First-principles data

According to GFN1-xTB (tight binding), rhombohedral SnSi7 (space group R3, No. 146) has a unit-cell volume (hexagonal axes) of 492.8 Å³, a number of formula units Z of 3 and a volume per atom of 20.53 Å³.
According to PET-OMat-S (machine-learned potential), monoclinic Mn2Ni4Zn3 (space group C2/m, No. 12) has a conventional cell volume of 219.5 Å³, a number of atoms in the cell of 18 and a volume per atom of 12.19 Å³.
According to MACE-MPA-0 (machine-learned potential), MgSiN2 (space group P-6m2) has a volume of the unit cell (Z = 1) of 41.58 Å³ and a volume per atom of 10.40 Å³.
At the r²SCAN+rVV10 level, YAuSe2 (space group C2/m) shows a volume of the unit cell (Z = 2) of 224.5 Å³ and a volume per atom of 28.06 Å³.